Computed values

1. Sc2Zr3TiNb2C8 (C2/m): HSE06 unit cell volume 379.3 Å³, number of formula units Z 2